{"compound": "Ga2SrAs2", "space_group": "P2/m", "method": "r²SCAN with spin–orbit coupling", "remark": "The undoped crystal's own electrons and holes change the coefficient by 10 μV/K or more up to 10¹⁹ per cm³ at 900 K, and the second set's often at heavier doping and lower temperature too. Those values hang on the gap, and on giving electrons and holes the same relaxation time. r2SCAN usually makes a gap too narrow. HSE06 gives these bands a gap of 0.83 eV", "electrical conductivity divided by relaxation time (undoped, third-best conducting axis, 300 K) [×10¹⁸ per Ω m s]": 5.4e-06, "electrical conductivity divided by relaxation time (undoped, third-best conducting axis, 600 K) [×10¹⁸ per Ω m s]": 0.0038, "electrical conductivity divided by relaxation time (undoped, third-best conducting axis, 900 K) [×10¹⁸ per Ω m s]": 0.044}
{"compound": "ScYLa2Sb4", "space_group": "P2/m", "method": "r²SCAN+rVV10", "electron occupation of the 5d subshell per lanthanum atom": 2.0, "electron occupation of the 4f subshell per lanthanum atom": 0.2, "occupied La 4f band centre relative to EF [eV]": -1.36, "electron occupation of the 4d subshell per yttrium atom": 2.0, "electron occupation of the 3d subshell per scandium atom": 1.7, "occupied Sc 3d band centre relative to EF [eV]": -1.76}
{"compound": "Ru2NiTi3", "space_group": "P4/mmm", "method": "r2SCAN", "remark": "metallic, and in good metals electrons carry most of the heat", "Pugh ratio (K/G)": 2.17, "longitudinal wave velocity [km s⁻¹]": 6.46, "shear sound velocity [km s⁻¹]": 3.45, "average elastic wave velocity vm [km s⁻¹]": 3.86, "θD [K]": 476, "amorphous limit of the lattice thermal conductivity [W m⁻¹ K⁻¹]": 1.3}
{"compound": "Ni2DyP2", "space_group": "I4/mmm", "method": "r2SCAN", "imaginary part of the interband dielectric function at 0.5 eV": 16, "imaginary part of the interband dielectric function at 0.75 eV": 26, "imaginary part of the interband dielectric function at 1 eV": 31, "imaginary part of the interband dielectric function at 1.25 eV": 30, "imaginary part of the interband dielectric function at 1.5 eV": 19, "imaginary part of the interband dielectric function at 2 eV": 13}
{"compound": "RbUPuO6", "space_group": "C2/m", "method": "r²SCAN+U", "Pu local moment [Bohr magnetons]": 2.76}
{"compound": "P6_3mc AlN(10-10)/Pnma SrCaSi(100) heterostructure", "method": "r²SCAN+rVV10 with HSE06 band edges", "barrier height for holes going from AlN to SrCaSi [eV]": -3.10, "barrier height for electrons going from SrCaSi to AlN [eV]": 1.70}
{"compound": "Li2BaSiTe4", "space_group": "I-42m", "method": "r2SCAN", "largest eigenvalue of κ_lat (r2SCAN, phonon BTE, T = 300 K) [W m⁻¹ K⁻¹]": 2.10}
{"compound": "CoCa3O", "space_group": "Pm-3m", "method": "PBEsol", "wavenumber of the lowest-lying optical phonon at the Brillouin zone centre (negative if imaginary) [1/cm]": 102.2}
{"compound": "PtNiNa2O4", "space_group": "P2/m", "method": "r²SCAN+U", "electron occupation of the 3d subshell per nickel atom": 8.2, "centre of gravity of the occupied Ni 3d states with respect to the top of the valence band [eV]": -3.06, "electron occupation of the 5d subshell per platinum atom": 7.7, "centre of gravity of the occupied Pt 5d states with respect to the top of the valence band [eV]": -4.29, "electron occupation of the 2p subshell per oxygen atom": 5.1, "centre of gravity of the occupied O 2p states with respect to the top of the valence band [eV]": -3.83}
{"compound": "UAsS", "space_group": "P4/nmm", "method": "PBEsol", "polycrystalline shear wave velocity [km s⁻¹]": 2.543, "Debye characteristic temperature from elastic data [K]": 314.7}
{"compound": "PtCdLa2O6", "space_group": "P2_1/c", "method": "r2SCAN", "convex hull distance ΔE_hull [meV per atom]": 0.0, "cohesion energy [eV atom⁻¹]": 5.54, "mass density [g/cc]": 8.26, "DFT+SOC formation energy [eV atom⁻¹]": -2.381}
{"compound": "CuMg2V2O8", "space_group": "P21/c", "method": "r²SCAN+U", "calculated direct gap Eg^dir [eV]": 1.43}
{"compound": "SnInPt6", "space_group": "P4/mmm", "method": "r2SCAN", "free-carrier plasma frequency [eV]": 2.89, "root-mean-square Fermi velocity [×10⁵ m/s]": 3.12, "resistivity–mean free path product (ρλ) [×10⁻¹⁶ Ω m²]": 19.5, "minimum unscreened plasma frequency [eV]": 2.86, "largest principal plasma frequency [eV]": 2.90, "product of bulk resistivity and mean free path (ρ0λ) along the optimal axis [×10⁻¹⁶ Ω m²]": 19.3}
{"compound": "TlPbI3", "space_group": "Cmcm", "method": "r²SCAN and r²SCAN+rVV10", "highest LO frequency of the IR-active modes [1/cm]": 118}
{"compound": "TiMo4Al", "space_group": "C2/m", "method": "r2SCAN", "zz component of the Ti electric-field-gradient tensor in its principal axis system [×10²¹ V/m²]": 1.26, "quadrupole asymmetry parameter for titanium": 0.15, "magnitude of the Ti quadrupole coupling constant [MHz]": 7.51, "maximum titanium nuclear quadrupole resonance (NQR) frequency [MHz]": 1.61, "zz component of the Al electric-field-gradient tensor in its principal axis system [×10²¹ V/m²]": -0.96, "quadrupole asymmetry parameter for aluminum": 0.75}
{"compound": "ordered In0.5Al0.5O", "space_group": "R-3m", "system": "holes", "method": "r²SCAN with spin–orbit coupling", "remark": "The undoped crystal's own electrons and holes change the coefficient by 10 μV/K or more up to 10¹⁸ per cm³ at 300 K, up to 10¹⁹ at 600 K and up to 10¹⁹ at 900 K, and the second set's often at heavier doping and lower temperature too. Those values hang on the gap, and on giving electrons and holes the same relaxation time. r2SCAN usually makes a gap too narrow. HSE06 gives these bands a gap of 0.38 eV", "max. power factor/τ (T = 300 K) [×10¹⁰ W/(m K² s)]": 17, "max. power factor/τ (T = 600 K) [×10¹⁰ W/(m K² s)]": 29, "max. power factor/τ (T = 900 K) [×10¹⁰ W/(m K² s)]": 33}
{"compound": "Au3PdCa4", "space_group": "I4/mmm", "method": "r2SCAN", "free-carrier plasma frequency [eV]": 5.92, "root-mean-square Fermi velocity [×10⁵ m/s]": 7.16, "resistivity–mean free path product (ρλ) [×10⁻¹⁶ Ω m²]": 11.0, "minimum unscreened plasma frequency [eV]": 5.91, "largest principal plasma frequency [eV]": 5.95, "product of bulk resistivity and mean free path (ρ0λ) along the optimal axis [×10⁻¹⁶ Ω m²]": 10.8}
{"compound": "Sc3Au2Sn3", "space_group": "P-62m", "method": "r2SCAN", "cell volume per atom [Å³/atom]": 21.3}
{"compound": "Mn3Cr2TiP6O24", "space_group": "P1", "method": "r²SCAN+U", "shear modulus [GPa]": 50.8, "elastic modulus (E) [GPa]": 136, "Poisson's coefficient ν": 0.34, "mass density [g/cc]": 3.46, "bulk modulus (K) [GPa]": 135, "universal anisotropy index A^U": 0.25}
{"compound": "NbAlBa2O6", "space_group": "Fm-3m", "system": "O(i)", "method": "r²SCAN with HSE06 band edges", "trap level Et − Ev (2−/−) [eV]": 3.55, "trap depth Ec − Et (2−/−) [eV]": 0.94}
{"compound": "NpTaO6", "space_group": "C2/m", "method": "r2SCAN", "convex hull distance ΔE_hull [meV per atom]": 128, "cohesion energy [eV atom⁻¹]": 6.39, "mass density [g/cc]": 7.12, "DFT+SOC formation energy [eV atom⁻¹]": -2.772}
{"compound": "InMg2AgTe4", "space_group": "I-42m", "system": "(101) facet, outermost layer a half layer of Ag, subsurface Te, from the bulk band edges", "method": "HSE06", "surface electron affinity [eV]": 3.82}
{"compound": "ordered In0.5Ga0.25Al0.25Sb", "space_group": "Amm2", "method": "PET-OMat-S (machine-learned potential)", "Hill-averaged shear modulus GH [GPa]": 21.72, "modulus of elasticity (Hill average) [GPa]": 55.37, "highest Γ-point phonon frequency of the simulation cell [1/cm]": 285.1, "energy relative to the composition-weighted average of In3AlSb4 and Ga3AlSb4 in their Amm2 forms [meV per atom]": 5.226, "isotropic Poisson ratio (VRH)": 0.275, "Vickers hardness (empirical model) [GPa]": 3.279}
{"compound": "Rb5O2F", "space_group": "Cmcm", "method": "r²SCAN+rVV10", "calculated direct gap Eg^dir [eV]": 0.50}